With r2SCAN+rVV10, we obtain for Pb₂IBr₂Cl (#26) a volume of the unit cell of 361.8 Å³ and a number of formula units Z of 2.